Simulation summary

## monoclinic Ba3Ag2S4 [C2/m, #12]
r2SCAN+rVV10 results
hole mass along the b-axis: 0.57 m_0
mh* (5° from a*): 2.1 m_0
effective mass of holes at 5° to the c-axis: 8.1 m_0

## Fm-3m Ag(111) on P2/c Lu2WO6(100)
r2SCAN+rVV10 with HSE06 band edges results
remark: this method failed a lab check: a barrier's change between two metals on one substrate
Schottky barrier Φn: 1.00 eV
Schottky barrier Φp: 3.74 eV

## CuAl0.125Ga0.875Te2 [I-42d], random alloy
HSE06 results
Ec(k) − E_VBM at zone-boundary k = (0.5, 0.5, 0): 1.59 eV
energy of the lowest conduction band near the k-point (0.06, 0, 1) above the valence-band top: 1.78 eV

## triclinic C5H6N2O2S [P-1, #2]
HSE06 results
calculated minimum direct energy gap: 4.91 eV
calculated Eg^SOC: 4.89 eV

## CdZnSi2As4 [I-4], -1% biaxial strain in the (100) plane
HSE06 results
lowest zone-center optical phonon frequency (negative if imaginary): 62.57 cm-1

## cubic In4Cu4BiSb3 [P-43m, #215]
r2SCAN results
remark: doubtful
mean density of states in a window of roughly ±0.4 eV centred on EF: 0.460 states/eV per atom

## orthorhombic C6H3Br3N2 [Pca21, #29]
r2SCAN+rVV10 results
average QTAIM atomic volume of C: 10.3 Å3
average QTAIM atomic volume of H: 5.4 Å3
average QTAIM atomic volume of N: 12.7 Å3
average QTAIM atomic volume of Br: 33.6 Å3

## monoclinic Ba2Mn2As2O [C2/m, #12]
r2SCAN results
Curie–Weiss θ: -1640 K

## triclinic HgNpCl3 [P-1, #2]
r2SCAN+rVV10 results
net magnetic moment μ: 0.0 μ_B/atom

## rhombohedral CsRhTe2 [R-3m, #166]
r2SCAN+rVV10 results
5p orbital population per Te atom (occupied states): 4.4
mean energy of the filled tellurium 5p states measured from the valence band edge: -2.83 eV

## Li4Tl3Pb [I4/mmm]
r2SCAN results
average Bader charge of Li: 0.87 e
average Bader charge of Tl: -0.81 e
average Bader charge of Pb: -1.03 e

## V(110) deposited on orthorhombic perovskite-type LaInO3(100)
r2SCAN+rVV10 results
remark: this method failed its lab check
interfacial work of separation: 3.52 J/m2
work of adhesion (limited to the metal's work of cohesion): 3.52 J/m2
Young–Dupré contact angle: 78 deg

## crystalline Ti3WC4 on a HfO2 substrate, with 4.5 interfacial O atoms per nm²
r2SCAN results
remark: a learned potential made the glass; this method failed its lab check
metal gate effective work function: 3.846 eV

## monoclinic La3Rh4In7 [C2/m, #12]
r2SCAN results
5d orbital population per La atom (occupied states): 2.1
centroid of the occupied La 5d PDOS (EF = 0): -2.34 eV
4f orbital population per La atom (occupied states): 0.2
centroid of the occupied La 4f PDOS (EF = 0): -1.44 eV
4d orbital population per Rh atom (occupied states): 8.5
centroid of the occupied Rh 4d PDOS (EF = 0): -2.04 eV

## monoclinic Na2TlInBr4 [P2/m, #10], -1.5% uniaxial deformation along [100]
HSE06 results
lowest zone-center optical phonon frequency (negative if imaginary): 27.42 cm-1

## Rb2SrCaAsP [Pm], +1.5% uniaxial strain along [100]
PBE0 results
calculated minimum direct band gap: 2.594 eV

## orthorhombic Mn2CoB2 [Cmmm, #65]
r2SCAN results
Vzz at the Mn nucleus: 1.44 ×10²¹ V/m²
asymmetry parameter of the electric field gradient at Mn: 0.25
size of the Mn NMR quadrupolar coupling CQ: 11.5 MHz
highest nuclear quadrupole resonance frequency of manganese: 3.40 MHz
Vzz at the Co nucleus: -2.14 ×10²¹ V/m²
asymmetry parameter of the electric field gradient at Co: 0.26

## rhombohedral ordered Mg0.2Zn0.8Se0.6Te0.4 [R3m, #160]
PBEsol+D3 results
calculated band gap Eg: 0.7 eV

## Nb4N5 contact on GaN(0001)
r2SCAN results
specific interface energy γi: 0.96 J/m2

## tetragonal Tl3Re2NBr10 [I4/mmm, #139]
r2SCAN+rVV10 shifted to the HSE06 gap results
calculated onset–gap separation (E_onset − E_gap): 0.22 eV
photon energy at which the direct absorption coefficient reaches 10 μm⁻¹: 2.51 eV
direct contribution to the absorption coefficient at 589 nm: 5.3 per μm
photovoltaic efficiency limit of a 0.5 μm film from direct optical transitions: 19.0 %

## orthorhombic Mn3B [Pnma, #62]
r2SCAN results
net magnetic moment μ: 0.0 μ_B/atom

## monoclinic BiRuSe [P21/c, #14]
r2SCAN results
bulk modulus B: 118 GPa

## Ge3SiO8 [P3221], Al on Ge's site, site 3a at 0.27 0 2/3
r2SCAN with HSE06 band edges results
remark: further charges may be stable
luminescence band width at 300 K for capture of an electron by the defect with charge 0: 0.81 eV

## tetragonal LaCoSnN [P4/nmm, #129]
MACE-MPA-0 (machine-learned potential) results
remark: without LO-TO splitting
highest phonon wavenumber at q = 0 (without LO–TO splitting): 413 cm-1